Calculated properties

r2SCAN+U run on triclinic copper molybdenum fluoride CuMoF6 (P-1) finished: mean phonon frequency (Cu) = 204 cm-1, mean phonon frequency (Mo) = 255 cm-1, mean phonon frequency (F) = 302 cm-1
DFT (r2SCAN) run on Cu2ZnO4 (I41/amd) finished: mean phonon frequency (Cu) = 281 cm-1, mean phonon frequency (Zn) = 177 cm-1, mean phonon frequency (O) = 467 cm-1
DFT (r2SCAN) run on trigonal PtMgAsO6 (P-31c) finished: mean phonon frequency = 410 cm-1, Debye temperature of the mean phonon frequency = 786 K, widest phonon gap = 77 cm-1, zero point energy = 76.2 meV/atom, isochoric specific heat at 298 K = 0.411 J/(g K)
DFT (r2SCAN) run on schaurteite (Ca3Ge(SO4)2(OH)6·3H2O) finished: mean phonon frequency (Ca) = 208 cm-1, mean phonon frequency (Ge) = 278 cm-1, mean phonon frequency (H) = 1694 cm-1, mean phonon frequency (S) = 689 cm-1, mean phonon frequency (O) = 462 cm-1
DFT (r2SCAN) run on tetragonal vanadium nitride VN (I41md) finished: mean phonon frequency (V) = 369 cm-1, mean phonon frequency (N) = 583 cm-1
r2SCAN+rVV10 run on Na6CaI8 (Fm-3m) finished: mean phonon frequency (Na) = 131 cm-1, mean phonon frequency (Ca) = 163 cm-1, mean phonon frequency (I) = 65 cm-1
DFT (r2SCAN) run on monoclinic InRbP2O7 (P21/c) finished: mean phonon frequency (Rb) = 78 cm-1, mean phonon frequency (In) = 177 cm-1, mean phonon frequency (P) = 646 cm-1, mean phonon frequency (O) = 511 cm-1
r2SCAN+U run on cubic cesium potassium iron fluoride Cs2KFeF6 (Fm-3m) finished: mean phonon frequency (Cs) = 62 cm-1, mean phonon frequency (K) = 158 cm-1, mean phonon frequency (Fe) = 280 cm-1, mean phonon frequency (F) = 241 cm-1